Crystal	Symmetry	Method	Remark	Magnetic moment [μB/formula unit]
wurtzite copper(I) iodide	-	r2SCAN meta-GGA	-	0.00
tetragonal Ni4YB4	P42/n	r2SCAN meta-GGA	-	0.00
trigonal Re2V2STe7	P3m1	DFT-LDA	another spin order may be lower	1.07
orthorhombic PtLuRbTeO7	Ima2	DFT (PBEsol)	-	0.00
orthorhombic NiCo5Sc6	Cmmm	r2SCAN meta-GGA	-	1.74
orthorhombic MgLi4Te3	Ibca	r2SCAN meta-GGA	-	0.00
tetragonal GaHg2CuS4	I-4	r2SCAN meta-GGA	-	0.00
tetragonal silver cobalt oxide (AgCoO2)	P4/mmm	DFT (PBEsol)	not the ground state	3.19
orthorhombic RuBa3O5	Cmmm	r2SCAN meta-GGA	the magnetic order is undecided	0.91
orthorhombic AlCu3O6	Pmma	r2SCAN+U	the magnetic order is undecided	1.47
hexagonal FeMnSb	P-62m	SCAN	another spin order may be lower	5.31
InGaSb4	Cm	r2SCAN+rVV10	-	0.00